DFT results

## AuSn4(001) [Ccce]/Cu3Al(100) [Pmmn]
r²SCAN+rVV10 results
work of separation: 1.86 J/m²
shortest distance across: 2.59 Å
contact potential: -0.59 eV